barium borate (#60) | r2SCAN, with faces that a learned potential relaxed and DFT didn't | formation energy of a 5 nm particle, from slabs that a learned potential relaxed and DFT didn't: -2.813 eV per atom
La5C2Cl9 (P-1) | r2SCAN, with faces that a learned potential relaxed and DFT didn't | formation energy of a 5 nm particle, from slabs that a learned potential relaxed and DFT didn't: -2.194 eV per atom